DFT results

- YSAt in #11: PET-MAD-S 1.6 (machine-learned potential) polycrystalline shear modulus in the Voigt-Reuss-Hill approximation 7.65 GPa, aggregate Young's modulus Y (VRH) 19.58 GPa, Voigt-Reuss-Hill Poisson ratio ν_VRH 0.280, longitudinal sound velocity v_l (polycrystalline) 2.210 km s⁻¹, isotropic aggregate V_S 1.222 km s⁻¹, θ_D^el 123.0 K